{"formula": "Ca₃O₁₇STe₃Zr₃", "sg": "P1", "xc": "DD-r2SCANH", "theoretical maximum bandgap in the neighbourhood of the Fermi energy [eV]": 4.447, "theoretical highest occupied to lowest unoccupied eigenvalue gap [eV]": 4.447}
{"formula": "Ag₂F₈Sr", "sg": "I422", "xc": "r2SCAN + spin-orbit coupling", "Seebeck coefficient at zero doping and 900 K with 1/τ(E) ∝ DOS(E) [μV K⁻¹]": 565}
{"formula": "TmP5O14", "sg": "C2/c", "xc": "r2SCAN", "remark": "4f levels left out", "convex hull distance ΔE_hull [meV atom⁻¹]": 0.0, "volumetric mass density [g cm⁻³]": 3.60}
{"formula": "Al₂MgN₄Si(102)", "sg": "I4̄2m", "xc": "r2SCAN+rVV10", "surface ionisation energy [eV]": 5.21}
{"formula": "BRbS₃", "sg": "P2₁/c", "case": "bromine atom occupying a sulfur lattice site, site 4e, (x, y, z) = (0.06, 0.7, 0.87), μ limit with the lowest defect E_form", "xc": "r2SCAN with HSE06 band edges", "remark": "further charges may be stable", "E_form (EF at midgap) [eV]": 1.72}
{"formula": "Ge₄La₃Li₄", "sg": "Immm", "case": "neutral lanthanum vacancy, Wyckoff position 4j (0.5, 0, 0.37), La-rich limit", "xc": "r2SCAN", "energy of formation [eV]": 3.93}
{"formula": "AgCa₃Sr", "sg": "Cm", "xc": "r2SCAN", "elastic stiffness C44 [GPa]": 14.7, "elastic stiffness C55 [GPa]": 6.1, "elastic stiffness C66 [GPa]": 12.2, "elastic stiffness C15 [GPa]": -2.2, "elastic stiffness C25 [GPa]": 0.1, "elastic stiffness C35 [GPa]": 2.2}
{"formula": "4H-SnS2", "sg": "P63mc", "xc": "r2SCAN + spin-orbit coupling", "Seebeck coefficient S of the undoped material at 900 K [μV K⁻¹]": -558}